Computed values

Q: What does DFT-LDA give for beta-BaF₆Zr (remark: doubtful: it relaxed to a cell whose proportions differ from the given one's by over 8%)?
A: The computed E_gap is 6.23 eV.

Q: What does HSE give for a thin (001)-oriented layer of PdV (roughly 12 Å in thickness, outermost Pd sites occupied by Ni)?
A: The computed E_gap is 0.00 eV.